DFT results

formula & symmetry & system & theory & remark & result \\
\hline
AgCuHgS₄Si & I4̄, #82 & Si vacancy (VSi) & HSE & - & (2−/4−) CTL above the VBM 1.23 eV; (2−/4−) CTL below the CBM 0.23 eV \\
Al₃N₄Sc & Cm, #8 & H interstitial (Hᵢ) & r2SCAN with HSE06 band edges & - & (+/−) CTL above the VBM 3.05 eV; (+/−) CTL below the CBM 1.97 eV \\
Ba₂NdO₆Sb & R3̄, #148 & Mg replacing Nd (MgNd) & r2SCAN with HSE06 band edges & further charges may be stable; 4f levels left out & (0/−) CTL above the VBM 0.97 eV; (0/−) CTL below the CBM 4.76 eV \\
scandium dioxide (ScO₂) & C2/m, #12 & C replacing O (CO), Wyckoff site 4i, x = 0.4, y = 0, z = 0.55 & DD-RSH-CAM & - & (2+/+) CTL above the VBM 1.51 eV; (2+/+) CTL below the CBM 5.20 eV \\
hexagonal Li3P & P63/mmc & C on P's site & r2SCAN with HSE06 band edges & - & (+/0) CTL above the VBM 0.34 eV; (+/0) CTL below the CBM 0.96 eV; (0/−) CTL above the VBM 0.99 eV; (0/−) CTL below the CBM 0.31 eV \\
Bi7Ta3O18 & P1 & Sn on Bi's site, site 1a at 0.9 0.7 0.41 & HSE & - & (+/−) CTL above the VBM 1.69 eV; (+/−) CTL below the CBM 1.98 eV \\
Al₃GaSb₄ & P4̄3m, #215 & Ga vacancy (VGa) & HSE & further charges may be stable & (−/2−) CTL above the VBM 0.62 eV; (−/2−) CTL below the CBM 0.51 eV \\
magnesium cyanamide (MgCN₂) & P6₃/mmc, #194 & N interstitial (Nᵢ) & r2SCAN with HSE06 band edges & - & (+/0) CTL above the VBM 0.58 eV; (+/0) CTL below the CBM 4.38 eV; (0/−) CTL above the VBM 2.46 eV; (0/−) CTL below the CBM 2.51 eV; (−/2−) CTL above the VBM 4.03 eV; (−/2−) CTL below the CBM 0.94 eV \\
triclinic CaGe₂O₅ & - & Fe replacing Ge (FeGe), site multiplicity 1, Wyckoff letter b, coordinates 0, 0, 0.5 & r2SCAN with HSE06 band edges & - & (+/0) CTL above the VBM 1.27 eV; (+/0) CTL below the CBM 3.35 eV; (0/−) CTL above the VBM 2.32 eV; (0/−) CTL below the CBM 2.30 eV \\
GeO₈Y₄ & Pnma, #62 & Y vacancy (VY), multiplicity 4, Wyckoff letter c, fractional position 0.22, 0.25, 0.03 & HSE & - & (+/0) CTL above the VBM 0.76 eV; (+/0) CTL below the CBM 4.25 eV \\
Pt₃Rb₂S₄ & Fmmm, #69 & antisite Rb on the Pt sublattice (RbPt), on the 8e position, fractional coordinates 0.25, 0.25, 0 & HSE & further charges may be stable & (0/−) CTL above the VBM 0.43 eV; (0/−) CTL below the CBM 1.93 eV \\
Se₃TeZn₄ & P4̄3m, #215 & F replacing Te (FTe) & r2SCAN+rVV10 with HSE06 band edges & - & (+/−) CTL above the VBM 1.61 eV; (+/−) CTL below the CBM 0.52 eV \\
α-quartz silica & P3₂21, #154 & F-C pair (Fᵢ–C_Si) & HSE & C_Si–F_i(0) can rearrange into a lower defect; C_Si–F_i can rearrange into a lower defect & (0/2−) CTL above the VBM 5.75 eV; (0/2−) CTL below the CBM 2.04 eV \\
α-Al2O3 & R-3c & Mg on Al's site next to interstitial Cu & PBE0 & Mg_Al–Cu_i can rearrange into a lower defect & (+/0) CTL above the VBM 3.65 eV \\
AgAl₃As₂Se₂ & P4̄m2, #115 & Mg replacing Al (MgAl), Wyckoff position 2f (0.5, 0.5, 0.26) & r2SCAN with HSE06 band edges & - & (0/−) CTL above the VBM 0.14 eV; (0/−) CTL below the CBM 1.92 eV \\
α-calcium fluoride & - & O replacing F (OF) & PBE0 & the host may rearrange around O_F(+1) & (+/0) CTL above the VBM 2.58 eV \\